Calculated properties

Formula  Symmetry  Case  Functional  Remark  Result
AlFe<sub>2</sub>Si  No. 221  neutral missing Fe atom (V<sub>Fe</sub>), 32-atom host supercell  AM05  -  near-Fermi-level density of states (DOS, window half-width ≈ 0.4 eV) 0.671 states/eV per atom; degree of spin polarisation around E<sub>F</sub> -27.05 %; net spin magnetic moment per cell 3.857 μ_B; maximum site-projected spin moment 1.652 μ_B
NiHfGe  No. 62  -  MS-PBEl  doubtful: the average over energy may be far from the value at the Fermi level itself, and can even change the other way  near-Fermi-level density of states (DOS, window half-width ≈ 0.4 eV) 0.382 states/eV per atom